ScNi4Cu in F-43m was studied in r²SCAN, where its unit cell volume (Z = 4) equals 293.4 Å³ and its volume per atom equals 12.22 Å³. Within r²SCAN+rVV10, UGeTe4 in Cmc2_1, orthorhombic is found to have a cell volume V of 776.2 Å³, a number of atoms in the cell of 24 and a volume per atom of 32.34 Å³. In2Ga4AsP3Sb2 in C2, monoclinic was studied in HSE, where its unit-cell volume equals 605.0 Å³ and its number of formula units Z equals 2. Within r²SCAN+D3(BJ), BiSb3Se6 in Cm, monoclinic is found to have a unit cell volume (Z = 2) of 552.3 Å³. Within r²SCAN, iridium trisilicide in P6_3mc, hexagonal is found to have a unit cell volume (Z = 2) of 123.4 Å³. calcium bromide in P-3m1, trigonal was studied in SevenNet-0+D3(BJ) (machine-learned potential), where its volume of the unit cell equals 96.31 Å³ and its number of formula units Z equals 1. Within r²SCAN, rorisite (CaFCl) in P4/nmm, tetragonal is found to have a volume of the unit cell (Z = 2) of 102.8 Å³. Within CHGNet 0.3.0 (machine-learned potential), KBiSn2O6 in P4/mmm is found to have a unit-cell volume (10 atoms) of 138.3 Å³. Within r²SCAN, hcp Re in P63/mmc is found to have a unit cell volume (2 atoms) of 29.36 Å³. Mg5TeSe4 in Immm, orthorhombic was studied in CHGNet 0.3.0 (machine-learned potential), where its volume of the conventional unit cell equals 440.8 Å³ and its number of atoms in the cell equals 20. BaMg2Hg2 in I4/mmm was studied in GGA-PBEsol, where its unit cell volume equals 274.3 Å³, its number of atoms in the cell equals 10 and its volume per atom equals 27.43 Å³. Mo2WNi3P3 in Amm2, orthorhombic was studied in BEEF-vdW, where its unit cell volume (18 atoms) equals 223.4 Å³. Within r²SCAN, RaWN3 in C2/m is found to have a volume of the unit cell (20 atoms) of 351.2 Å³. Sc3BSe6 in P6_3/m, hexagonal was studied in r²SCAN+rVV10, where its cell volume V (20 atoms) equals 499.4 Å³. Within LDA, Ru2GaAl in P4/mmm is found to have a conventional cell volume of 52.05 Å³, a number of formula units Z of 1 and a volume per atom of 13.01 Å³. Within r²SCAN, ErRh6Ge4 in P-6m2, hexagonal is found to have a unit cell volume (Z = 1) of 168.2 Å³.